{"compound": "Mg2RhGe", "space_group": "#194", "method": "r²SCAN", "net magnetic moment [μB per formula unit]": 0.00}
{"compound": "CaTc2Ge2", "space_group": "#139", "method": "GGA-PBE", "total spin moment [μB per formula unit]": 0.00}
{"compound": "VS2", "space_group": "#166", "method": "rMS-RPBEl", "net magnetic moment [μB/formula unit]": 0.93}
{"compound": "CaMn3Ge", "space_group": "#129", "method": "r²SCAN", "magnetic moment [μB per formula unit]": 0.00}
{"compound": "La2Hf3N6", "space_group": "#12", "method": "r²SCAN", "net magnetic moment per formula unit [μB]": 0.00}
{"compound": "C5H6N2NiO6", "space_group": "#2", "method": "r²SCAN+U+rVV10", "net moment [μB per formula unit]": 2.0}
{"compound": "Hg2CdTe3", "space_group": "#44", "method": "r²SCAN+rVV10", "magnetic moment per formula unit [μB]": 0.00}
{"compound": "arcanite (K2SO4)", "method": "r²SCAN", "total spin moment [μB per formula unit]": 0.00}
{"compound": "CdCl2-type NiI2", "space_group": "R-3m", "method": "r²SCAN+D3", "remark": "in its own antiferromagnetic order", "magnetic moment [μB per formula unit]": 0.00}
{"compound": "LaNi2Si2", "space_group": "#139", "method": "r²SCAN", "total spin moment [μB/formula unit]": 0.00}
{"compound": "V2Fe4BeSi", "space_group": "P4/mmm", "method": "GGA-PBE", "total spin moment per formula unit [μB]": 0.00}
{"compound": "Mg3In28CrN32", "space_group": "#1", "method": "r²SCAN", "total spin moment [μB/formula unit]": 0.00}